First-principles data

## NiP<sub>4</sub>Ru (space group P2/m)
DFT-r2SCAN results
on-site magnetic moment m_Ru: 0.22 Bohr magnetons

## Ir<sub>2</sub>Sc<sub>3</sub>Si<sub>4</sub> (space group C2/m)
DFT-r2SCAN results
Sc 3d partial density of states at the Fermi level per eV per Sc atom: 0.72
Ir 5d partial density of states at the Fermi level per eV per Ir atom: 0.42
Si 3p partial density of states at the Fermi level per eV per Si atom: 0.19

## TlBiS4 (space group Pcca)
r2SCAN+rVV10 results
mass per unit volume: 6.16 g cm⁻³
E<sub>hull</sub> (compound itself excluded from the hull): 41 meV atom⁻¹
cohesive energy of the solid: 3.14 eV per atom

## MoSe<sub>4</sub>Ta (space group P-6m2)
r2SCAN+rVV10 results
magnetization: 0.066 T
degree of spin polarisation at the Fermi energy: -31 %

## Hg<sub>2</sub>Sn<sub>2</sub>Sr (space group C2/m)
DFT-r2SCAN results
elastic constant C<sub>46</sub>: -5.0 GPa

## Na3Ce2TiSe6 (space group C2/m)
DFT-HSE06 results
calculated minimum direct band gap: 2.18 eV

## Nb<sub>3</sub>Pt<sub>2</sub>Ru (space group Pmma)
DFT-r2SCAN results
minimum Nb–Ru interatomic distance: 2.68 angstrom
minimum Nb–Pt interatomic distance: 2.81 angstrom

## AgCrF<sub>4</sub>O (space group P-1)
r2SCAN+U results
volume: 12.8 Å^3/atom

## Ag2GeO3 (space group P212121)
HISS results
calculated HISS band gap: 2.01 eV
calculated E<sub>g</sub>^dir − E<sub>g</sub> (HISS): 0.00 eV
experimental value: Ag2GeO3 (phase not stated): band gap 1.8 eV

## CGaMnY<sub>2</sub> (space group P4/mmm)
DFT-r2SCAN results
number of 4p electrons per gallium atom in filled states: 2.5
centroid of the occupied Ga 4p PDOS (E<sub>F</sub> = 0): -1.68 eV
number of 2p electrons per carbon atom in filled states: 3.5
centroid of the occupied C 2p PDOS (E<sub>F</sub> = 0): -2.84 eV

## Ga<sub>3</sub>Na<sub>3</sub>O<sub>8</sub>Pt (space group R-3m)
DFT-r2SCAN results
minimum Ga–O interatomic distance: 2.01 angstrom
minimum Pt–O interatomic distance: 2.02 angstrom
minimum Na–O interatomic distance: 2.37 angstrom

## TiNb2CN2 (space group P-3m1)
r2SCAN+SOC results
calculated electronic band gap: 0.00 eV

## NbO<sub>9</sub>Sn<sub>2</sub>Sr<sub>3</sub> (space group P-3m1), lattice parameters set to Ba<sub>3</sub>NbSn<sub>2</sub>O<sub>9</sub> values
DFT-r2SCAN results
lowest optical phonon frequency at Γ (imaginary shown as negative): -142.3 cm^-1

## Au<sub>2</sub>PuSi<sub>2</sub> (space group I4/mmm)
DFT-r2SCAN results
worst-axis ρ<sub>0λ</sub>: 23.8 ×10⁻¹⁶ Ω m²

## S<sub>4</sub>TiV<sub>2</sub> (space group C2/m)
DFT-r2SCAN results
bulk-to-shear modulus ratio: 1.67
longitudinal speed of sound: 6.33 km/s
S-wave velocity V<sub>S</sub>: 3.65 km/s
mean sound velocity v<sub>m</sub>: 4.05 km/s
Debye temperature T<sub>D</sub>: 468 K
κ<sub>min</sub>: 1.1 W/(m K)

## ZrO2, Ta migration by the interstitial mechanism, monoclinic, charge +2, unpaired electrons: 1
RPA+ on r2SCAN's orbitals results
remark: this method missed its lab check
E<sub>m</sub> along [1 0 1]: 2.64 eV

## Co<sub>3</sub>Pd<sub>4</sub>Sc<sub>3</sub>Sn<sub>4</sub>Zr (space group R3m)
DFT-PBEsol results
formation energy per atom: -0.64 eV per atom

## C<sub>2</sub>Mg (space group P4<sub>2</sub>/mnm), conduction electrons
HSE06 + spin-orbit coupling results
S (900 K, doping 1e+18 cm⁻³): -545 μV K⁻¹
S (900 K, doping 1e+19 cm⁻³): -348 μV K⁻¹
S (900 K, doping 1e+20 cm⁻³): -164 μV K⁻¹

## BiO<sub>4</sub>Ta (space group Pnna), hydrogen in an interstitial position, Δμ at the growth limit of lowest defect ΔH<sub>f</sub>
r2SCAN with HSE06 band edges results
charge-state +1 formation energy (E<sub>F</sub> at the VB maximum): -2.08 eV
charge-state -1 formation energy (E<sub>F</sub> at the VB maximum): 4.96 eV

## AgAuBa<sub>4</sub>I<sub>2</sub> (space group P2/m)
r2SCAN+rVV10 results
number of 5p electrons per iodine atom in filled states: 5.8
centroid of the occupied I 5p PDOS (E<sub>F</sub> = 0): -4.94 eV

## InGaP2 (space group Cm)
DFT-PBEsol results
lowest optical phonon frequency at Γ (imaginary shown as negative): 51.82 cm^-1

## Cd<sub>2</sub>Cs<sub>4</sub>SiSn (space group Amm2), lattice parameters set to Cs<sub>4</sub>Zn<sub>2</sub>SnSi values
DFT-HSE06 results
lowest optical phonon frequency at Γ (imaginary shown as negative): 33.08 cm^-1

## Nb<sub>2</sub>Ru<sub>3</sub>Zn (space group Cmmm)
DFT-r2SCAN results
absorption cross section per particle volume (C<sub>abs</sub>/V) for a small sphere immersed in water, 400 to 700 nm: 6.2 μm²/μm³
absorption cross section per particle volume (C<sub>abs</sub>/V) for a small sphere immersed in water, 700 to 1350 nm: 2.7 μm²/μm³

## luzonite-type In<sub>0.25</sub>Ga<sub>0.75</sub>As, oxygen-for-arsenic substitution
r2SCAN+rVV10 with HSE06 band edges results
E<sub>ZPL</sub> (hole capture, initial charge -1): 0.52 eV
lattice relaxation energy for hole capture by the -1 charge state: 0.47 eV
⟨ħω⟩ (h⁺ capture, initial q = -1): 18 meV
lower bound on the electron–phonon coupling strength (Huang–Rhys S) for hole capture at defect charge -1: 26.1
classical barrier for nonradiative hole capture in charge state -1: 0.00 eV

## CuInSiS4 (space group I-4), In vacancy, in the growth that favours it most
r2SCAN with HSE06 band edges results
remark: further charges may be stable
charge-state +1 formation energy (E<sub>F</sub> at the VB maximum): 2.19 eV
charge-state -1 formation energy (E<sub>F</sub> at the VB maximum): 3.94 eV
charge-state -2 formation energy (E<sub>F</sub> at the VB maximum): 5.03 eV
charge-state -3 formation energy (E<sub>F</sub> at the VB maximum): 6.58 eV

## AlIrLiNb (space group F-43m)
DFT-PBEsol results
compression modulus: 180 GPa

## Mg<sub>3</sub>Ir on top of amorphous SiO<sub>2</sub>
r2SCAN with HSE06 band edges results
remark: a learned potential made the glass; doubtful
Schottky barrier to the valence band: 6.022 eV

## NbRh3Ga2 (space group P4/mmm)
DFT-r2SCAN results
main component V<sub>zz</sub> of the EFG tensor at Nb: -0.13 ×10²¹ V/m²
(V<sub>xx</sub> − V<sub>yy</sub>)/V<sub>zz</sub> at the Nb site: 0.00
Nb quadrupolar coupling constant C<sub>Q</sub> (absolute value): 0.984 MHz
highest-frequency Nb NQR line: 0.164 MHz
main component V<sub>zz</sub> of the EFG tensor at Ga: -1.52 ×10²¹ V/m²
(V<sub>xx</sub> − V<sub>yy</sub>)/V<sub>zz</sub> at the Ga site: 0.00

## Cu<sub>2</sub>MgS<sub>2</sub>Se<sub>2</sub>Si (space group C2)
HSE06 with spin-orbit coupling where it matters, averaged at 300 K, over all directions results
average hole effective mass (HSE06): 1.07 m₀

## Ga<sub>5</sub>MoNiTa (space group Pmm2)
DFT-PBEsol results
average DOS within approximately ±0.2 eV of the Fermi level: 0.463 states/eV per atom

## Bi<sub>2</sub>CaNiPtTi (space group I2<sub>1</sub>2<sub>1</sub>2<sub>1</sub>)
DFT-r2SCAN results
calculated electronic band gap: 0.40 eV

## (010) CSi<sub>6</sub>Sn<sub>3</sub> surface (space group Imm2), 3.9 Å thick film
DFT-r2SCAN results
calculated electronic band gap: 0.16 eV